First-principles data

orthorhombic Hf$_{5}$TaRu$_{6}$ [No. 71]
functional: DFT-r2SCAN
unit cell volume (24 atoms): 399.1 Å³
volume per atom: 16.63 Å³

monoclinic MgZnPbSnS$_{4}$ [No. 10]
functional: DFT-PBEsol
unit cell volume: 164.7 Å³
number of atoms in the cell: 8

BaFeCrF7 [C2/c]
functional: PBE+U
unit cell volume (Z = 4): 573.6 Å³
volume per atom: 14.34 Å³

MnFe2Co2 [Immm]
functional: DFT-PBEsol
remark: doubtful
unit cell volume (Z = 2): 104.0 Å³

tetragonal Hf$_{5}$As$_{4}$ [No. 87]
functional: BEEF-vdW
unit cell volume (Z = 2): 406.5 Å³
volume per atom: 22.58 Å³

Rb2Li2ZrTe4 [C2/m]
functional: DFT-r2SCAN
unit cell volume: 575.1 Å³
number of atoms in the cell: 18

tetragonal HfW [No. 129]
functional: optB88-vdW
unit cell volume: 75.41 Å³
number of atoms in the cell: 4

orthorhombic Li$_{2}$MgCdBiSb [No. 25]
functional: PET-MAD-S 1.6 (machine-learned potential)
unit cell volume: 152.7 Å³
number of atoms in the cell: 6
volume per atom: 25.45 Å³

orthorhombic Al$_{4}$GeSiS$_{10}$ [No. 31]
functional: DFT-PBE
unit cell volume: 701.0 Å³
number of formula units Z: 2

monoclinic PtPdGeSi [No. 6]
functional: DFT-r2SCAN
unit cell volume: 125.0 Å³
number of formula units Z: 2

Cs4K3Ge13 [P3m1]
functional: DFT-r2SCAN
unit cell volume (20 atoms): 837.0 Å³

orthorhombic Ru$_{3}$Ni [No. 47]
functional: PET-OMat-S (machine-learned potential)
unit cell volume: 52.45 Å³
number of atoms in the cell: 4

orthorhombic MgAl$_{3}$ [No. 69]
functional: DFT-HSE06
unit cell volume: 283.1 Å³
number of atoms in the cell: 16

body-centered cubic Pt
functional: SevenNet-l3i5 (machine-learned potential)
unit cell volume: 31.88 Å³
number of atoms in the cell: 2
volume per atom: 15.94 Å³

RbLiLu2O4 [Cmcm]
functional: DFT-r2SCAN
unit cell volume (32 atoms): 440.3 Å³

monoclinic PbGeAs$_{2}$O$_{8}$ [No. 12]
functional: SevenNet-l3i5 (machine-learned potential)
unit cell volume: 336.9 Å³
number of atoms in the cell: 24

AlCu [P4/nmm]
functional: DFT-PBEsol
unit cell volume: 53.28 Å³
number of formula units Z: 2

FeNb4Te4 [Pbam]
functional: r2SCAN+rVV10
unit cell volume: 937.1 Å³
number of atoms in the cell: 36

hexagonal WSeTe [No. 186]
functional: SevenNet-0+D3(BJ) (machine-learned potential)
unit cell volume (Z = 2): 134.9 Å³
volume per atom: 22.48 Å³

tetragonal Sc$_{2}$FePd$_{9}$ [No. 123]
functional: DFT-r2SCAN
unit cell volume: 183.1 Å³
number of formula units Z: 1

rhombohedral Co$_{2}$Ni$_{3}$ [No. 166]
functional: MEAM (force field)
unit cell volume (hexagonal axes): 164.7 Å³
number of formula units Z: 3

monoclinic Co$_{2}$Pd$_{3}$Ni$_{4}$ [No. 12]
functional: PET-OMat-S (machine-learned potential)
unit cell volume (18 atoms): 223.7 Å³

tetragonal TaNbS$_{8}$ [No. 89]
functional: DFT-PBE
unit cell volume: 190.5 Å³
number of formula units Z: 1

rhombohedral Na$_{2}$ScO$_{6}$Br [No. 148]
functional: DFT-r2SCAN
unit cell volume (hexagonal axes): 325.7 Å³
number of atoms in the cell: 30